Compound  Space group  Functional  Real part of the relative permittivity at 633 nm  Imaginary part of the dielectric function at 633 nm
Ir2GaAl  P4/mmm  DFT-r2SCAN  2.9  16
intermetallic Rh3Ir2Zn  P4/mmm  DFT-r2SCAN  -22  42
Cs2PaTe3O12  R-3m  DFT-r2SCAN  3.4  0.22
intermetallic La3PdIn5  P-62m  DFT-r2SCAN  -2.0  26
La5Rh2Ge5  C2/m  DFT-r2SCAN  3.1  15
Sr3In3Ga2  Cmcm  DFT-r2SCAN  3.6  26
intermetallic In7Al  Fm-3m  DFT-r2SCAN  -46  15
Ag4ZnGa7  P-3m1  DFT-r2SCAN  -28  23